First-principles data

Within SevenNet-l3i5+D3(BJ) (machine-learned potential), triclinic Ga2Zn3CdAg2S8 (P1) is found to have a unit cell volume of 337.1 Å³ and a number of formula units Z of 1.
Within r2SCAN meta-GGA, monoclinic AlZnGeN3 (P2_1) is found to have a unit cell volume of 264.2 Å³, a number of formula units Z of 4 and a volume per atom of 11.01 Å³.
orthorhombic Pt2Mg (Pnma) was studied in HISS, where its unit cell volume equals 182.5 Å³ and its number of atoms in the cell equals 12.
cubic RuCoFe2 (Fm-3m) was studied in r2SCAN meta-GGA, where its unit cell volume (Z = 4) equals 198.4 Å³.